- AgCuAl2 in Pmmm: GGA-PBEsol unit cell volume 58.55 Å³, number of formula units Z 1, volume per atom 14.64 Å³
- K3MnZr2S6 in C2/m: r2SCAN meta-GGA unit cell volume 548.2 Å³, number of formula units Z 2, volume per atom 22.84 Å³
- K2Tl3InBr6 in C2, monoclinic: r2SCAN meta-GGA unit cell volume (24 atoms) 883.2 Å³
- SrTh31 in Pm-3m: r2SCAN meta-GGA unit cell volume (Z = 1) 1039 Å³, volume per atom 32.47 Å³
- La2TiZnAs2O2 in P-4m2, tetragonal: GGA-PBEsol unit cell volume 148.7 Å³, number of atoms in the cell 8, volume per atom 18.58 Å³
- NaLiLa7Co4Zn4B4 in I4mm, tetragonal: r²SCAN+rVV10 unit cell volume (Z = 2) 871.5 Å³, volume per atom 20.75 Å³
- Mg2RhIn in Cmcm, orthorhombic: r2SCAN meta-GGA unit cell volume (Z = 4) 282.3 Å³, volume per atom 17.65 Å³
- Cu3Mn3Ta2O12 in Cm: r2SCAN meta-GGA unit cell volume (40 atoms) 418.0 Å³
- Mn2Co4SbAs in P4/mmm, tetragonal: r2SCAN meta-GGA unit cell volume (8 atoms) 100.5 Å³, volume per atom 12.56 Å³
- ZrNbTe4 in C2/m, monoclinic: rVV10 unit cell volume (Z = 2) 353.1 Å³
- Rb3Mn2F7 in I4/mmm: r²SCAN+U unit cell volume 401.3 Å³, number of atoms in the cell 24
- CoMgIn3 in Pm-3m, cubic: PET-OMat-S (machine-learned potential) unit cell volume (Z = 1) 123.8 Å³
- ScMg2Zn9 in R-3m, rhombohedral: r2SCAN meta-GGA unit cell volume (hexagonal axes, Z = 3) 567.4 Å³
- orthorhombic NdFeO3: vdW-DF-cx unit cell volume 234.4 Å³, number of atoms in the cell 20
- Ti2ZrC in C2/m: GGA-PBEsol unit cell volume 121.4 Å³, number of atoms in the cell 8
- Sn2Se3Te in Pmn2_1, orthorhombic: BEEF-vdW unit cell volume 365.7 Å³, number of formula units Z 2
- TiNbN2 in P-6m2, hexagonal: GGA-PBEsol unit cell volume 40.40 Å³, number of atoms in the cell 4, volume per atom 10.10 Å³
- B4P2BiSb in P-4m2, tetragonal: MS0 unit cell volume (Z = 1) 120.1 Å³
- ThAl4C4 in I4/m, tetragonal: r²SCANh unit cell volume 224.3 Å³, number of atoms in the cell 18
- Mn6PdAu2 in I4/mmm, tetragonal: r2SCAN meta-GGA unit cell volume (Z = 2) 276.1 Å³
- K2NaAsCl6 in R-3: r²SCAN+rVV10 unit cell volume (hexagonal axes) 788.4 Å³, number of formula units Z 3
- ZrTiGe2Si2 in P2, monoclinic: r2SCAN meta-GGA unit cell volume (12 atoms) 194.3 Å³, volume per atom 16.19 Å³
- ZrAu3Zn2 in P-3m1, trigonal: r2SCAN meta-GGA unit cell volume 206.0 Å³, number of formula units Z 2, volume per atom 17.17 Å³
- K2CuIrH6 in P-3m1, trigonal: MACE-MPA-0 (machine-learned potential) unit cell volume (Z = 1) 141.1 Å³, volume per atom 14.11 Å³